We ran r²SCAN+rVV10 on mercury(I) tungstate (Hg2WO4) in C2/c, no. 15 (calculated at 300 K) and found that its lattice thermal conductivity (kL) is 2.3 W/(m·K), its κL (isotopically pure) is 2.3 W/(m·K), its phonon thermal conductivity for a grain size of 100 nm is 1.7 W/(m·K), its thermal diffusivity due to phonons is 1.1 mm²/s, its isochoric volumetric heat capacity is 2.09 MJ/(m³ K) and its specific-heat-weighted anharmonic phonon linewidth in percent of frequency is 2.7. We ran r2SCAN on Ca2AgWO6 in P21/c and found that its minimum W–O interatomic distance is 1.91 Å, its minimum Ag–O interatomic distance is 2.12 Å and its minimum Ca–O interatomic distance is 2.32 Å. We ran a switching path (energies and Berry phases in r²SCAN+U) on CaPbFeNbO6 in R3, no. 146 and found that its ideal polarisation reversal field is 1.8 MV/cm. We ran r2SCAN on Li2GaAlS4 in I-4 and found that its electric field gradient Vzz at Ga is 0.00 ×10²¹ V/m², its electric field gradient Vzz at Al is 0.109 ×10²¹ V/m², its asymmetry parameter of the electric field gradient at Al is 0.00, its magnitude of CQ(Al) is 0.387 MHz, its highest zero-field quadrupole resonance frequency of the Al nuclei is 0.116 MHz and its electric field gradient Vzz at S is 8.90 ×10²¹ V/m². We ran r2SCAN on PdPt2Zn4 in I4/mmm and found that its imaginary dielectric function ε2 (interband only) at 3 eV is 9.7 and its imaginary dielectric function ε2 (interband only) at 5 eV is 5.6. We ran PET-OMat-S (machine-learned potential) on Y5As4Te in Immm, no. 71 and found that its heat of formation is -1.55 eV per atom. When Se_Zn in defect chalcopyrite zinc selenogallate is calculated with r²SCAN with HSE06 band edges, the PL band width W(300 K) for hole capture by the -1 state is 0.48 eV. When HfW3Cl10 in C2/m, no. 12 is calculated with r²SCAN+rVV10, the magnetization M is 0.00 μB per atom.